Task: estimate the r²SCAN+D4 result for PNH3Br3 (space group P-1).
Answer: unit cell volume 325.4 Å³ and number of formula units Z 2

Q: What does MACE-MPA-0 (machine-learned potential) give for TaSbS5 (space group I4mm)?
A: The unit cell volume (14 atoms) is 496.7 Å³.

Q: What does r²SCAN give for hcp Ru?
A: The conventional cell volume is 27.09 Å³ and the number of atoms in the cell is 2.

Q: What does r²SCAN give for RbGaO (space group I-4m2)?
A: The unit cell volume is 590.2 Å³ and the number of formula units Z is 8.

Task: estimate the r²SCAN result for SrCu4P3 (space group P4/mmm).
Answer: unit cell volume 122.6 Å³, number of atoms in the cell 8 and volume per atom 15.33 Å³

Q: What does PW91 give for YLi3 (space group Fm-3m)?
A: The volume of the unit cell is 372.2 Å³ and the number of atoms in the cell is 16.

Q: What does GGA-PBEsol give for Sc2InAlN4 (space group C2/m)?
A: The conventional cell volume is 173.0 Å³ and the number of formula units Z is 2.

Task: estimate the r²SCAN+rVV10 result for HfNiAs2 (space group P-6m2).
Answer: cell volume V 134.2 Å³ and number of formula units Z 2

Task: estimate the GGA-PBE result for Y6Ni2Ga (space group Immm).
Answer: cell volume (Z = 4) 891.7 Å³ and volume per atom 24.77 Å³

Task: estimate the GGA-PBEsol result for Y2ZrNb (space group Pmm2).
Answer: unit cell volume 97.24 Å³, number of atoms in the cell 4 and volume per atom 24.31 Å³

Q: What does GGA-PBEsol give for SrCuN (space group P63/mmc)?
A: The volume of the unit cell is 88.32 Å³ and the number of atoms in the cell is 6.

Task: estimate the PET-OMat-S (machine-learned potential) result for Rb2Cu2HfS4 (space group C222).
Answer: cell volume 446.6 Å³ and number of atoms in the cell 18

Task: estimate the r²SCAN result for Al3InN4 (space group I4/mmm).
Answer: unit cell volume 152.1 Å³ and number of atoms in the cell 16

Q: What does r²SCANh give for SrCaMgP2 (space group P3m1)?
A: The volume of the conventional unit cell is 129.9 Å³ and the number of atoms in the cell is 5.

Q: What does AM05 give for HfRhPt (space group Imm2)?
A: The unit cell volume is 96.10 Å³ and the number of atoms in the cell is 6.

Task: estimate the r²SCAN result for VO (space group P-62m).
Answer: unit cell volume 58.48 Å³, number of formula units Z 3 and volume per atom 9.746 Å³

Task: estimate the GGA-PBEsol result for Ba2Pt2ZnCd (space group C2/m).
Answer: volume of the unit cell 631.7 Å³ and number of atoms in the cell 24

Q: What does GGA-PBEsol give for IrNi3Si4 (space group R3)?
A: The cell volume (hexagonal axes, Z = 3) is 280.8 Å³.

Q: What does r²SCAN give for Sc2Se (space group P-3m1)?
A: The unit cell volume is 68.04 Å³, the number of atoms in the cell is 3 and the volume per atom is 22.68 Å³.

Q: What does r²SCAN give for BaSrTe2 (space group R3m)?
A: The unit cell volume (hexagonal axes) is 490.4 Å³ and the number of formula units Z is 3.

Q: What does r²SCAN+rVV10 give for NaBaHgSb (space group F-43m)?
A: The volume of the conventional unit cell is 510.7 Å³, the number of formula units Z is 4 and the volume per atom is 31.92 Å³.

Task: estimate the r²SCAN result for Re2C (space group P63/mmc).
Answer: volume of the unit cell (6 atoms) 69.00 Å³

Q: What does r²SCAN give for Sr2CoCu (space group R3m) (remark: doubtful: the cell isn't fully relaxed)?
A: The conventional cell volume (hexagonal axes, Z = 3) is 368.3 Å³ and the volume per atom is 30.69 Å³.

Q: What does r²SCAN give for Fe3S4 (space group P-1)?
A: The unit cell volume (Z = 2) is 253.0 Å³.